DFT results

Within r²SCAN+rVV10, the cesium cobalt palladium sulfide Cs2CoPd2S4 (Fmmm) is found to have an electron effective mass of 1.30 m₀.
the sodium silver nickel chloride Na2Ag2NiCl6 (C2/m) was studied in r²SCAN+U+rVV10, where its electron effective mass equals 26.00 m₀.
Within r²SCAN+rVV10, Fr4AtBr3 (Cmmm) is found to have an electron effective mass of 0.32 m₀.
the sodium calcium chloride Na4CaCl6 (Cmcm) was studied in DFT (r2SCAN), where its electron effective mass equals 1.30 m₀.
Within DFT (r2SCAN), AgBiOSe (Pca2_1) is found to have an electron effective mass of 0.25 m₀.
the cesium silver antimonide Cs3Ag3Sb2 (R-3m) was studied in r²SCAN+rVV10, where its electron effective mass equals 0.41 m₀.
Hf3ZrO8 (P-4m2) was studied in DFT (r2SCAN), where its electron effective mass equals 1.07 m₀.
Pb9(ClO4)2F16 (R-3) was studied in r²SCAN+rVV10, where its electron effective mass equals 3.10 m₀.
Within r²SCAN+rVV10, the cesium strontium arsenide CsSrAs (Pnma) is found to have an electron effective mass of 0.53 m₀.
Within DFT (LDA), C17H22B10 (P-1) (at 1.5 GPa) is found to have an electron effective mass of 3.47 m₀.
the rubidium lithium fluoride RbLi2F3 (Immm) was studied in DFT-PBEsol, where its electron effective mass equals 0.56 m₀.
intermetallic Cs3RbMg2Pb2 (Pm) was studied in DFT (r2SCAN), where its electron effective mass equals 0.16 m₀.